LaMoO4Cl (space group C2/m) / r2SCAN meta-GGA / mean electron effective mass 1.70 electron masses
FeNi7Rh2 intermetallic (space group P-1) / r2SCAN meta-GGA / states at the Fermi level per eV per atom of its element (Fe 3d) 0.42 / states at the Fermi level per eV per atom of its element (Ni 3d) 0.91 / states at the Fermi level per eV per atom of its element (Rh 4d) 0.65